compound & space group & functional & calculated band gap [eV] & expt. \\
\hline
Zn2STe & P-4m2 & HSEsol & 1.8 & ZnS0.5Te0.5 (alloy): band gap = 2.36 eV \\